Computed values

| Formula | Symmetry | Case | Method | Remark | Result |
|---|---|---|---|---|---|
| Hg2P3Cl | C2/c | O on Cl's site | r2SCAN with HSE06 band edges | - | zero-phonon line energy E_ZPL for capture of an electron by the defect with charge 0 1.04 eV; lattice reorganization energy λ (e⁻ capture, initial q = 0) 0.34 eV; mean phonon energy ħω for electron capture at q = 0 20 meV; classical electron capture barrier for charge state 0 0.37 eV; photoluminescence peak energy for radiative recombination of a conduction-band electron with the defect in charge state 0 0.70 eV; PL band width W(300 K) for electron capture by the 0 state 0.32 eV |
| YSnF7 | P2_1/c, monoclinic | hydrogen interstitial defect | r2SCAN with HSE06 band edges | - | zero-phonon energy for hole capture at a centre of charge -1 5.33 eV; E_rel (h⁺ capture at q = -1) 3.29 eV; vertical emission energy for radiative hole capture by the -1 state 2.04 eV; free-to-bound emission linewidth at 300 K (hole capture in charge state -1) 1.10 eV |
| BaSiF6 | R-3m | Cr on Si's site | r2SCAN with HSE06 band edges | - | zero-phonon line energy E_ZPL for capture of an electron by the defect with charge 0 6.23 eV; lattice reorganization energy λ (e⁻ capture, initial q = 0) 1.38 eV; mean phonon energy ħω for electron capture at q = 0 66 meV; HR factor S, lower limit (e⁻ capture, charge state 0) 20.9; classical electron capture barrier for charge state 0 4.25 eV; photoluminescence peak energy for radiative recombination of a conduction-band electron with the defect in charge state 0 4.85 eV |
| SiS2 | P2_1/c, monoclinic | substitutional fluorine impurity at the sulfur site, site 4e at 0.25 0.14 0.49 | r2SCAN+rVV10 with HSE06 band edges | - | zero-phonon energy for hole capture at a centre of charge 0 2.12 eV; E_rel (h⁺ capture at q = 0) 1.07 eV; average phonon energy for hole capture in charge state 0 32 meV; lower bound on the Huang–Rhys factor S for hole capture in charge state 0 32.9; classical energy barrier for hole capture by multiphonon emission at charge 0 0.26 eV; vertical emission energy for radiative hole capture by the 0 state 1.05 eV |
| BaAgSb | P6_3/mmc, hexagonal | substitutional manganese impurity at the silver site | r2SCAN+rVV10 with HSE06 band edges | - | zero-phonon line energy E_ZPL for capture of an electron by the defect with charge +1 0.30 eV; lattice reorganization energy λ (e⁻ capture, initial q = +1) 0.14 eV; mean phonon energy ħω for electron capture at q = +1 14 meV; HR factor S, lower limit (e⁻ capture, charge state +1) 10.7; classical electron capture barrier for charge state +1 0.04 eV |
| Ca2Al2Hf2O9 | Pbcn, orthorhombic | substitutional silicon impurity at the aluminum site | r2SCAN with HSE06 band edges | - | zero-phonon energy for hole capture at a centre of charge 0 5.74 eV; E_rel (h⁺ capture at q = 0) 1.26 eV; average phonon energy for hole capture in charge state 0 66 meV; lower bound on the Huang–Rhys factor S for hole capture in charge state 0 19.1; classical energy barrier for hole capture by multiphonon emission at charge 0 4.00 eV; vertical emission energy for radiative hole capture by the 0 state 4.48 eV |
| α-TiNBr | Pmmn | interstitial Ti | r2SCAN+rVV10 with HSE06 band edges | further charges may be stable | zero-phonon energy for hole capture at a centre of charge +3 1.20 eV; E_rel (h⁺ capture at q = +3) 0.55 eV; average phonon energy for hole capture in charge state +3 50 meV; lower bound on the Huang–Rhys factor S for hole capture in charge state +3 11.0; vertical emission energy for radiative hole capture by the +3 state 0.65 eV |
| ordered inverse spinel Zn2TiO4 | - | vacancy on the oxygen sublattice, site 8d at 0.02 0.26 0.25 | r2SCAN with HSE06 band edges | further charges may be stable | zero-phonon energy for hole capture at a centre of charge 0 2.47 eV; E_rel (h⁺ capture at q = 0) 1.35 eV; average phonon energy for hole capture in charge state 0 37 meV; lower bound on the Huang–Rhys factor S for hole capture in charge state 0 36.7; classical energy barrier for hole capture by multiphonon emission at charge 0 0.23 eV; vertical emission energy for radiative hole capture by the 0 state 1.12 eV |
| Ta3SBr7 | Cm, monoclinic | substitutional oxygen impurity at the bromine site, site 4b at 0.18 0.25 0.27 | r2SCAN+rVV10 with HSE06 band edges | - | zero-phonon energy for hole capture at a centre of charge -1 1.25 eV; E_rel (h⁺ capture at q = -1) 0.29 eV; average phonon energy for hole capture in charge state -1 39 meV; lower bound on the Huang–Rhys factor S for hole capture in charge state -1 7.3; classical energy barrier for hole capture by multiphonon emission at charge -1 0.81 eV; vertical emission energy for radiative hole capture by the -1 state 0.97 eV |
| anatase TiO2 | I41/amd | Bi on Ti's site | r2SCAN with HSE06 band edges | - | zero-phonon energy for hole capture at a centre of charge -1 2.28 eV; E_rel (h⁺ capture at q = -1) 0.73 eV; average phonon energy for hole capture in charge state -1 76 meV; lower bound on the Huang–Rhys factor S for hole capture in charge state -1 9.6; classical energy barrier for hole capture by multiphonon emission at charge -1 0.83 eV; vertical emission energy for radiative hole capture by the -1 state 1.55 eV |
| Si(CN2)2 | Pn-3m | N vacancy | r2SCAN with HSE06 band edges | The perfect crystal gains by a distortion that a defect or a carrier set off in another calculation, so it is probably unstable at 0 K, and these numbers are for the undistorted form; From another starting structure this defect rearranged the whole cell, so a lower form exists, its energies are upper limits, and its levels may be wrong | zero-phonon energy for hole capture at a centre of charge 0 2.90 eV; E_rel (h⁺ capture at q = 0) 1.41 eV; average phonon energy for hole capture in charge state 0 128 meV; lower bound on the Huang–Rhys factor S for hole capture in charge state 0 11.0; classical energy barrier for hole capture by multiphonon emission at charge 0 0.39 eV; vertical emission energy for radiative hole capture by the 0 state 1.49 eV |
| orthorhombic BeSiN2 | Pna21 | O on N's site, site 4a at 0.08 0.13 0.38 | r2SCAN with HSE06 band edges | - | zero-phonon energy for hole capture at a centre of charge -1 4.89 eV; E_rel (h⁺ capture at q = -1) 1.86 eV; average phonon energy for hole capture in charge state -1 74 meV; lower bound on the Huang–Rhys factor S for hole capture in charge state -1 25.1; classical energy barrier for hole capture by multiphonon emission at charge -1 1.24 eV; vertical emission energy for radiative hole capture by the -1 state 3.03 eV |
| C3H4BN2Cl3 | P-1 | Cl vacancy, site 2i at 0.26 0.25 0.94 | r2SCAN+rVV10 with HSE06 band edges | - | zero-phonon line energy E_ZPL for capture of an electron by the defect with charge 0 3.22 eV; lattice reorganization energy λ (e⁻ capture, initial q = 0) 3.30 eV |
| CaMgP2O7 | P-1, triclinic | vacancy on the oxygen sublattice, site 2i at 0.37 0.1 0.66 | r2SCAN with HSE06 band edges | further charges may be stable | zero-phonon line energy E_ZPL for capture of an electron by the defect with charge +2 4.23 eV; lattice reorganization energy λ (e⁻ capture, initial q = +2) 3.88 eV; mean phonon energy ħω for electron capture at q = +2 12 meV; HR factor S, lower limit (e⁻ capture, charge state +2) 324.7; classical electron capture barrier for charge state +2 0.01 eV |
| Tm2Ti2O7 | Fd-3m | interstitial Ti | r2SCAN with HSE06 band edges | - | zero-phonon energy for hole capture at a centre of charge +3 3.18 eV; E_rel (h⁺ capture at q = +3) 0.94 eV; average phonon energy for hole capture in charge state +3 71 meV; lower bound on the Huang–Rhys factor S for hole capture in charge state +3 13.2; vertical emission energy for radiative hole capture by the +3 state 2.24 eV |
| Mg5Te4Se | P3m1 | Se vacancy, site 1b at 1/3 2/3 0.02 | r2SCAN+rVV10 with HSE06 band edges | - | zero-phonon line energy E_ZPL for capture of an electron by the defect with charge +1 1.37 eV; lattice reorganization energy λ (e⁻ capture, initial q = +1) 1.66 eV |
| Li8TaNb7O24 | R3, rhombohedral | tantalum antisite on the niobium site, site 9b at 0.0 0.5 0.28 | r2SCAN with HSE06 band edges | further charges may be stable; Its formation energy is below zero at every Fermi level, so either the crystal takes up this defect in bulk, or a competing phase that would limit it isn't listed | zero-phonon line energy E_ZPL for capture of an electron by the defect with charge +4 4.00 eV; lattice reorganization energy λ (e⁻ capture, initial q = +4) 3.02 eV; mean phonon energy ħω for electron capture at q = +4 26 meV; HR factor S, lower limit (e⁻ capture, charge state +4) 114.4; classical electron capture barrier for charge state +4 0.08 eV; photoluminescence peak energy for radiative recombination of a conduction-band electron with the defect in charge state +4 0.98 eV |
| Pb5ZrTi4O15 | Cmm2, orthorhombic | vacancy on the oxygen sublattice, site 2b at 0 0.5 0.89 | r2SCAN with HSE06 band edges | further charges may be stable | zero-phonon energy for hole capture at a centre of charge +1 2.52 eV; E_rel (h⁺ capture at q = +1) 0.73 eV; average phonon energy for hole capture in charge state +1 45 meV; lower bound on the Huang–Rhys factor S for hole capture in charge state +1 16.3; classical energy barrier for hole capture by multiphonon emission at charge +1 1.10 eV; vertical emission energy for radiative hole capture by the +1 state 1.79 eV |
| RbYO2 | R-3m, rhombohedral | interstitial oxygen | r2SCAN with HSE06 band edges | further charges may be stable | zero-phonon energy for hole capture at a centre of charge -2 3.23 eV; E_rel (h⁺ capture at q = -2) 1.34 eV; average phonon energy for hole capture in charge state -2 38 meV; lower bound on the Huang–Rhys factor S for hole capture in charge state -2 35.1; vertical emission energy for radiative hole capture by the -2 state 1.89 eV |
| Ba2AsSe3Br | Pnma, orthorhombic | substitutional fluorine impurity at the selenium site, site 8d at 0.21 0.0 0.42 | r2SCAN+rVV10 with HSE06 band edges | - | zero-phonon energy for hole capture at a centre of charge -1 1.51 eV; E_rel (h⁺ capture at q = -1) 0.58 eV; average phonon energy for hole capture in charge state -1 17 meV; classical energy barrier for hole capture by multiphonon emission at charge -1 0.37 eV; vertical emission energy for radiative hole capture by the -1 state 0.93 eV; free-to-bound emission linewidth at 300 K (hole capture in charge state -1) 0.42 eV |
| Cu3Ga3SiSe8 | P-4 | N on Se's site, site 4h at 0.25 0.25 0.39 | r2SCAN with HSE06 band edges | further charges may be stable | zero-phonon line energy E_ZPL for capture of an electron by the defect with charge 0 1.60 eV; lattice reorganization energy λ (e⁻ capture, initial q = 0) 0.14 eV; mean phonon energy ħω for electron capture at q = 0 58 meV; classical electron capture barrier for charge state 0 3.86 eV; photoluminescence peak energy for radiative recombination of a conduction-band electron with the defect in charge state 0 1.46 eV; PL band width W(300 K) for electron capture by the 0 state 0.23 eV |
| HgZnS2 | Pmn2_1, orthorhombic | substitutional fluorine impurity at the sulfur site, site 2a at 0 0.11 0.61 | r2SCAN with HSE06 band edges | - | zero-phonon energy for hole capture at a centre of charge -1 0.84 eV; E_rel (h⁺ capture at q = -1) 0.54 eV |
| In2AsP | P-4m2, tetragonal | vacancy on the indium sublattice | r2SCAN+rVV10 with HSE06 band edges | further charges may be stable | zero-phonon energy for hole capture at a centre of charge -3 0.71 eV; E_rel (h⁺ capture at q = -3) 0.09 eV; vertical emission energy for radiative hole capture by the -3 state 0.62 eV; free-to-bound emission linewidth at 300 K (hole capture in charge state -3) 0.16 eV |
| Bi3InSn2Se8 | C2/m, monoclinic | substitutional manganese impurity at the indium site | r2SCAN+rVV10 with HSE06 band edges | further charges may be stable | zero-phonon line energy E_ZPL for capture of an electron by the defect with charge 0 0.48 eV |
| BiCuW2O8 | P-1, triclinic | substitutional magnesium impurity at the copper site | r2SCAN with HSE06 band edges | further charges may be stable | zero-phonon energy for hole capture at a centre of charge 0 1.82 eV; E_rel (h⁺ capture at q = 0) 0.69 eV; average phonon energy for hole capture in charge state 0 68 meV; lower bound on the Huang–Rhys factor S for hole capture in charge state 0 10.1; classical energy barrier for hole capture by multiphonon emission at charge 0 0.47 eV; vertical emission energy for radiative hole capture by the 0 state 1.14 eV |
| 2H-WSe2 | - | hydrogen interstitial defect | DFT-HSE06 | - | zero-phonon energy for hole capture at a centre of charge 0 1.15 eV; E_rel (h⁺ capture at q = 0) 0.41 eV; average phonon energy for hole capture in charge state 0 33 meV; lower bound on the Huang–Rhys factor S for hole capture in charge state 0 12.4; classical energy barrier for hole capture by multiphonon emission at charge 0 0.33 eV; vertical emission energy for radiative hole capture by the 0 state 0.74 eV |
| AsP5 | Cm, monoclinic | substitutional sulfur impurity at the phosphorus site, site 2a at 0.26 0 0.14 | r2SCAN+rVV10 with HSE06 band edges | - | zero-phonon energy for hole capture at a centre of charge -1 0.54 eV; classical energy barrier for hole capture by multiphonon emission at charge -1 0.01 eV |
| rhombohedral Ba2BiSbO6 | - | substitutional nitrogen impurity at the oxygen site | r2SCAN with HSE06 band edges | - | zero-phonon line energy E_ZPL for capture of an electron by the defect with charge 0 2.10 eV; lattice reorganization energy λ (e⁻ capture, initial q = 0) 0.54 eV; mean phonon energy ħω for electron capture at q = 0 65 meV; HR factor S, lower limit (e⁻ capture, charge state 0) 8.2; classical electron capture barrier for charge state 0 1.14 eV; photoluminescence peak energy for radiative recombination of a conduction-band electron with the defect in charge state 0 1.56 eV |
| In4AsP3 | Amm2, orthorhombic | substitutional oxygen impurity at the phosphorus site, site 4d at 0 0.25 0.62 | r2SCAN+rVV10 with HSE06 band edges | - | zero-phonon energy for hole capture at a centre of charge 0 0.89 eV; E_rel (h⁺ capture at q = 0) 0.13 eV; average phonon energy for hole capture in charge state 0 24 meV; lower bound on the Huang–Rhys factor S for hole capture in charge state 0 5.4; classical energy barrier for hole capture by multiphonon emission at charge 0 1.10 eV; vertical emission energy for radiative hole capture by the 0 state 0.76 eV |
| CdZn2Te3 | Cc, monoclinic | vacancy on the tellurium sublattice, site 4a at 0.13 0.26 0.87 | r2SCAN+rVV10 with HSE06 band edges | further charges may be stable | zero-phonon energy for hole capture at a centre of charge +1 1.16 eV; E_rel (h⁺ capture at q = +1) 0.96 eV; average phonon energy for hole capture in charge state +1 9 meV; lower bound on the Huang–Rhys factor S for hole capture in charge state +1 111.4; classical energy barrier for hole capture by multiphonon emission at charge +1 0.01 eV |
| NdOCl | P4/nmm, tetragonal | substitutional carbon impurity at the oxygen site | r2SCAN with HSE06 band edges | further charges may be stable | zero-phonon line energy E_ZPL for capture of an electron by the defect with charge +2 3.16 eV; lattice reorganization energy λ (e⁻ capture, initial q = +2) 0.99 eV; mean phonon energy ħω for electron capture at q = +2 96 meV; classical electron capture barrier for charge state +2 1.20 eV; photoluminescence peak energy for radiative recombination of a conduction-band electron with the defect in charge state +2 2.17 eV; PL band width W(300 K) for electron capture by the +2 state 0.74 eV |
| tetragonal scheelite BiVO4 | - | vacancy on the vanadium sublattice | r2SCAN with HSE06 band edges | - | zero-phonon energy for hole capture at a centre of charge -2 1.77 eV |